At the r²SCAN level, ScAlTiO5 (space group Cmc21) shows a mass density of 3.68 g cm⁻³, an E_compound − E_competing phases of 34 meV atom⁻¹ and an E_coh of 6.77 eV atom⁻¹.

According to r²SCAN, Ta4Ge (space group P4/nbm) has a mass density of 15.19 g cm⁻³, an E_compound − E_competing phases of 109 meV atom⁻¹, an E_coh of 7.30 eV atom⁻¹ and a DOS at the Fermi level of 0.65 per eV per atom.

At the r²SCAN level, tetragonal ZrNi2Ge3 (space group I4/mmm) shows a mass density of 7.72 g cm⁻³, an E_compound − E_competing phases of 36 meV atom⁻¹, an E_coh of 4.93 eV atom⁻¹ and a DOS at the Fermi level of 0.31 per eV per atom.

At the r²SCAN level, hexagonal NbTiIr6 (space group P-6m2) shows a mass density of 18.35 g cm⁻³, an average nearest-neighbor distance of 2.725 angstrom, an a-axis lattice constant of 5.517 angstrom, a lattice constant c of 4.444 angstrom and a Ti-site bond length averaged over the 12 nearest neighbours of 2.751 angstrom.

According to r2SCAN+rVV10, B2 ScCu (space group Pm-3m) has a mass density of 5.37 g cm⁻³, an E_coh of 4.43 eV atom⁻¹ and a DOS at the Fermi level of 0.61 per eV per atom.

At the r²SCAN level, tetragonal Zr2Ta2Mn3 (space group I4/mmm) shows a mass density of 9.77 g cm⁻³, an E_compound − E_competing phases of 115 meV atom⁻¹, an E_coh of 5.28 eV atom⁻¹ and a DOS at the Fermi level of 0.73 per eV per atom.

According to r²SCAN, orthorhombic Fe4Cu3Pt2 (space group Imm2) has a mass density of 11.62 g cm⁻³, an average nearest-neighbor distance of 2.543 angstrom, an a-axis lattice constant of 3.492 angstrom, a b of 8.194 angstrom, a lattice constant c of 8.033 angstrom and a Cu-site bond length averaged over the 12 nearest neighbours of 2.629 angstrom.

At the r²SCAN level, amorphous Fe2NiP (remark: a learned potential made the glass) shows a ρ of 7.24 g cm⁻³.

According to r²SCAN, η-Hf3N2 has a mass density of 13.54 g cm⁻³, an E_compound − E_competing phases of -27 meV atom⁻¹, an E_coh of 7.40 eV atom⁻¹ and a DOS at the Fermi level of 0.24 per eV per atom.

At the r²SCAN level, SrZnO2 (space group P4/mmm) shows a mass density of 5.578 g cm⁻³, an average nearest-neighbor distance of 2.170 angstrom, an a-axis lattice constant of 4.030 angstrom, a lattice constant c of 3.391 angstrom and a Zn-site bond length averaged over the 4 nearest neighbours of 2.015 angstrom.

At the r²SCAN level, hexagonal La2Zn6Sn3 (space group P-62m) shows a mass density of 7.06 g cm⁻³, an E_coh of 2.82 eV atom⁻¹ and a DOS at the Fermi level of 0.168 per eV per atom.

According to HSE06, monoclinic P2Te2O7 (space group C2/m) has a mass density of 3.903 g cm⁻³, an average nearest-neighbor distance of 1.812 angstrom, an a-axis lattice constant of 8.002 angstrom, a b of 7.487 angstrom, a lattice constant c of 6.641 angstrom and a ∠(a, c) of the conventional cell of 113.4 degrees.

According to a learned potential, glassy Mg/La-doped SiO2 (11 cation % Mg and 6 cation % La) has a ρ of 2.510 g cm⁻³, a number of atoms per unit volume of 67.472 atoms/nm³ and an average cation CN of 4.196.

At the r2SCAN+rVV10 level, amorphous germanium-tellurium-selenium-sulfur (44 at.% Ge, 22 at.% Te, 11 at.% Se and 23 at.% S) (remark: a learned potential made the glass) shows a ρ of 4.54 g cm⁻³.

According to r2SCAN+rVV10, monoclinic Ta4Ni3S16 (space group C2/m) has a mass density of 5.46 g cm⁻³.

According to r²SCAN, rhombohedral Li2PO3F (space group R-3) has a mass density of 2.31 g cm⁻³, an E_compound − E_competing phases of 32 meV atom⁻¹ and an E_coh of 4.91 eV atom⁻¹.

According to r²SCAN, tetragonal Mg2CuInSe4 (space group I-42m) has a mass density of 4.430 g cm⁻³, an average nearest-neighbor distance of 2.496 angstrom, an a-axis lattice constant of 5.891 angstrom, a lattice constant c of 11.72 angstrom and an In-site bond length averaged over the 4 nearest neighbours of 2.611 angstrom.

According to r2SCAN+rVV10, monoclinic Ni7Ga16TeS32 (space group C2/m) has a mass density of 4.00 g cm⁻³ and an E_coh of 3.96 eV atom⁻¹.

According to r²SCAN, trigonal Sr3WCr2MnCu2 (space group P-3m1) (nonmagnetic calculation) has a mass density of 5.48 g cm⁻³, an E_coh of 3.30 eV atom⁻¹ and a DOS at the Fermi level of 0.728 per eV per atom.

At the r²SCAN level, La14MgSn (space group P4/mmm) shows a mass density of 6.13 g cm⁻³.

At the r2SCAN+rVV10 level, C5H3ClCuN2O2 (space group Pbcm) shows a mass density of 2.33 g cm⁻³.

At the r²SCAN level, cubic ordered Sr0.75Ca0.25O (space group Pm-3m) shows a mass density of 4.64 g cm⁻³, an E_compound − E_competing phases of 37 meV atom⁻¹ and an E_coh of 5.35 eV atom⁻¹.

According to r²SCAN, monoclinic Ti4Ge2SnPb (space group P2/m) has a mass density of 7.017 g cm⁻³, an average nearest-neighbor distance of 2.625 angstrom, an a-axis lattice constant of 6.256 angstrom, a b of 3.610 angstrom, a lattice constant c of 7.249 angstrom and a ∠(a, c) of the conventional cell of 106.7 degrees.

At the r²SCAN level, Sc3Co2Ni7 (space group R-3m) shows a mass density of 7.08 g cm⁻³.

At the HSE06 level, monoclinic Sc2S3 (scandium(III) sulfide) (space group C2/m) shows a mass density of 2.87 g cm⁻³ and an E_compound − E_competing phases of 42 meV atom⁻¹. Measurements on Sc2S3 (Fddd) find a density of 2.91 g/cm³.

At the r²SCAN level, tetragonal Fe5Ni2 (space group I4/mmm) shows a mass density of 8.21 g cm⁻³, an E_compound − E_competing phases of 46 meV atom⁻¹, an E_coh of 4.69 eV atom⁻¹ and a DOS at the Fermi level of 0.83 per eV per atom.

At the r²SCAN level, rhombohedral AlGePo (space group R-3m) shows a mass density of 5.59 g cm⁻³, an E_compound − E_competing phases of -17 meV atom⁻¹ and an E_coh of 3.41 eV atom⁻¹.

At the r2SCAN+rVV10 level, BaSrIn4I8 (space group I-4) shows a mass density of 5.16 g cm⁻³ and an E_coh of 3.01 eV atom⁻¹.

At the PBEsol level, cubic Th2C3 (thorium sesquicarbide) (space group I-43d) shows a mass density of 10.94 g cm⁻³, an E_compound − E_competing phases of -42 meV atom⁻¹ and a DOS at the Fermi level of 0.43 per eV per atom.

According to PBEsol, tetragonal Ti2CoAg (space group I4/mmm) has a mass density of 7.424 g cm⁻³, an average nearest-neighbor distance of 2.572 angstrom, an a-axis lattice constant of 3.880 angstrom, a lattice constant c of 15.60 angstrom and an Ag-site bond length averaged over the 4 nearest neighbours of 2.682 angstrom.

At the r²SCAN level, tetragonal BaSr3Ti4O12 (space group P4/mmm) shows a mass density of 5.36 g cm⁻³, an E_compound − E_competing phases of 4 meV atom⁻¹ and an E_coh of 6.45 eV atom⁻¹.

According to r2SCAN+rVV10, amorphous Si22.9La8.7Ca4.7O63.6 (remark: a learned potential made the glass) has a ρ of 3.534 g cm⁻³, a modulus of elasticity of 69.967 GPa, a mean coordination of the cations of 5.032, a mean bond length ⟨d⟩ of 2.045 angstrom and an energy of formation ΔE_f of -3.230 eV atom⁻¹.